DFT results

With CCSD(T) embedded in RPA+, we obtain for Ag migration by the interstitial mechanism in HfO2 (polar orthorhombic, charge +1) (remark: this method missed its lab check) an energy barrier to migration along [0 0 1] of 1.30 eV.